| formula | symmetry | method | volume [Å³ per atom] |
|---|---|---|---|
| CsLi2As | Pmmn, No. 59 | r²SCAN+rVV10 | 26.4 |
| YLuCo6B4 | P6/mmm, No. 191 | PET-OMAD-S (machine-learned potential) | 10.4 |
| LiB2C2 | P-3m1 | r²SCAN+rVV10 | 8.3 |
| Mg2OsH6 | Fm-3m, No. 225 | r²SCAN | 8.2 |